First-principles data

## CuAl2-type RhZr₂
PBEsol results
conventional cell volume (12 atoms): 230.5 Å³
volume per atom: 19.21 Å³

## intermetallic Ir₂VIn (space group P4/mmm)
r²SCAN results
cell volume: 61.04 Å³
number of formula units Z: 1
volume per atom: 15.26 Å³

## delafossite silver cobalt oxide (space group R-3m)
PBEsol results
unit cell volume (hexagonal axes): 125.6 Å³
number of formula units Z: 3

## Ta₅NbTe₈ (tantalum niobium telluride) (space group Pm)
PET-OMat-S (machine-learned potential) results
unit cell volume: 369.8 Å³
number of atoms in the cell: 14
volume per atom: 26.41 Å³

## Na2Sc2PaS6 (space group C2/m)
r²SCAN results
unit cell volume: 512.4 Å³
number of atoms in the cell: 22
volume per atom: 23.29 Å³

## V4In3 (space group P6/mmm)
HSE03 results
remark: not the ground state; doubtful
cell volume: 121.9 Å³
number of formula units Z: 1
volume per atom: 17.41 Å³

## In₂Cu₂Te₃S (space group C2)
r²SCAN results
cell volume V: 444.8 Å³
number of atoms in the cell: 16

## Ca2SnI3 (space group P-3m1)
r2SCAN+rVV10 results
unit-cell volume (12 atoms): 450.6 Å³
volume per atom: 37.55 Å³

## KF (space group Fm-3m)
PBE+D4 results
unit cell volume: 156.4 Å³
number of formula units Z: 4

## InCrSnCl₆ (indium chromium tin chloride) (space group P312)
r2SCAN+U+rVV10 results
unit-cell volume (9 atoms): 258.3 Å³

## Cu₃InO₆ (copper indium oxide) (space group P2₁/c)
r²SCAN results
volume of the conventional unit cell (40 atoms): 412.4 Å³

## Mg2YAs2 (space group P-3m1)
PET-OMAD-S (machine-learned potential) results
volume of the unit cell (Z = 1): 109.3 Å³